Calculations on molybdenum pentoxide (Mo2O5) in C2/c with r2SCAN+U yield a largest altermagnetic splitting of 0.85 eV, a mean altermagnetic splitting of 0.279 eV and a lead of the best altermagnetic order over the best other of 0.5 meV per magnetic atom.